Simulation summary

Crystal & Symmetry & Functional & Result \\
\hline
PbHg$_2$ZnTe$_4$ & I-4 & GGA-PBEsol & lowest optical phonon at the zone centre (negative if imaginary) 15.76 cm⁻¹ \\
La$_2$Pt$_4$Ga$_3$Sb & P-4m2 & r²SCAN & states at the Fermi level 0.50 per eV per atom \\
Ag$_2$GeTe$_3$ & Cmc2$_1$ & HSE06 + spin-orbit coupling & undoped Seebeck coefficient (c, 300 K) -395 μV/K; undoped Seebeck coefficient (c, 600 K) -140 μV/K; undoped Seebeck coefficient (c, 900 K) 11 μV/K \\
K$_2$YbMoO$_4$(PO$_4$) & Ibca & r²SCAN & electron mass (along a) 44 m_e \\